Formula	Space group	System	Functional	Result
AlPS4	I222, #23	for T = 300 K	r²SCAN+rVV10	median speed of heat-carrying phonons along the lowest-κ direction 1.3 km s⁻¹; median lifetime of the phonons responsible for heat conduction along the hardest heat-flow direction 4.9 ps
α-MgCl2	R-3m, #166	for T = 300 K	r²SCAN+rVV10	median vg of heat-carrying phonons along the κ_max direction 2.7 km s⁻¹; median phonon lifetime (heat-carrying modes, κ_max direction) 4.2 ps
TeO2	C2/c	at 600 K	r²SCAN+rVV10	median vg of heat-carrying phonons along the κ_max direction 2.3 km s⁻¹; median phonon lifetime (heat-carrying modes, κ_max direction) 5.3 ps
Sr6Co(CN2)2N3	P21212	at 300 K	r2SCAN	median phonon group velocity (heat-carrying modes) 2.3 km s⁻¹
KBS2O8	P4/ncc	at 300 K	r2SCAN	median speed of heat-carrying phonons along the lowest-κ direction 1.8 km s⁻¹; median lifetime of the phonons responsible for heat conduction along the hardest heat-flow direction 5.7 ps
AuSbO3	C2/m, #12	for T = 300 K	r2SCAN	median speed of heat-carrying phonons along the lowest-κ direction 1.9 km s⁻¹; median lifetime of the phonons responsible for heat conduction along the hardest heat-flow direction 20 ps
CuTaO3F	P-1, #2	for T = 600 K	r2SCAN	median speed of heat-carrying phonons along the lowest-κ direction 1.3 km s⁻¹; median lifetime of the phonons responsible for heat conduction along the hardest heat-flow direction 3.9 ps
AlH3	Pnnm, #58	for T = 300 K	r2SCAN	median speed of heat-carrying phonons along the lowest-κ direction 3.7 km s⁻¹; median lifetime of the phonons responsible for heat conduction along the hardest heat-flow direction 14 ps
BiAlO3	Pcca, #54	for T = 600 K	r2SCAN	median speed of heat-carrying phonons along the lowest-κ direction 1.5 km s⁻¹; median lifetime of the phonons responsible for heat conduction along the hardest heat-flow direction 5.6 ps
alpha-Sr3(PO4)2	R-3m	at 300 K	r2SCAN	median phonon group velocity (heat-carrying modes) 2.7 km s⁻¹; κ-weighted median phonon relaxation time 2.0 ps
YH2Br	P-3m1, #164	for T = 300 K	r²SCAN+rVV10	median speed of heat-carrying phonons along the lowest-κ direction 2.3 km s⁻¹; median lifetime of the phonons responsible for heat conduction along the hardest heat-flow direction 83 ps
Ta2O5	C2/m, #12	for T = 600 K	r2SCAN	median speed of heat-carrying phonons along the lowest-κ direction 2.9 km s⁻¹; median lifetime of the phonons responsible for heat conduction along the hardest heat-flow direction 2.2 ps
Ca3YRhO6	R-3c	at 300 K	r2SCAN	median vg of heat-carrying phonons along the κ_max direction 2.8 km s⁻¹; median phonon lifetime (heat-carrying modes, κ_max direction) 3.2 ps
V2O5	C2/m	at 600 K	r²SCAN+rVV10	median speed of heat-carrying phonons along the lowest-κ direction 2.0 km s⁻¹; median lifetime of the phonons responsible for heat conduction along the hardest heat-flow direction 1.1 ps
NaFe(SO4)2	C2/m	at 300 K	r²SCAN+U	median phonon group velocity (heat-carrying modes) 2.8 km s⁻¹
BaSr2CaSb2O	I4mm, #107	for T = 600 K	r²SCAN+rVV10	median vg of heat-carrying phonons along the κ_max direction 1.6 km s⁻¹; median phonon lifetime (heat-carrying modes, κ_max direction) 4.2 ps
tavorite Fe(SO4)F	C2/c, #15	for T = 300 K	r²SCAN+U	median vg of heat-carrying phonons along the κ_max direction 2.8 km s⁻¹; median phonon lifetime (heat-carrying modes, κ_max direction) 5.7 ps
Sr3MnAs3	Pnma, #62	for T = 300 K	r²SCAN+rVV10	median speed of heat-carrying phonons along the lowest-κ direction 1.2 km s⁻¹; median lifetime of the phonons responsible for heat conduction along the hardest heat-flow direction 7.6 ps
BaTe2O6	Cmcm, #63	for T = 600 K	r2SCAN	median vg of heat-carrying phonons along the κ_max direction 1.8 km s⁻¹; median phonon lifetime (heat-carrying modes, κ_max direction) 0.52 ps
CsSc5S8	C2/m	at 600 K	r2SCAN	median vg of heat-carrying phonons along the κ_max direction 1.9 km s⁻¹; median phonon lifetime (heat-carrying modes, κ_max direction) 1.5 ps
SeO2	P212121	at 300 K	r²SCAN+rVV10	median speed of heat-carrying phonons along the lowest-κ direction 1.7 km s⁻¹; median lifetime of the phonons responsible for heat conduction along the hardest heat-flow direction 7.7 ps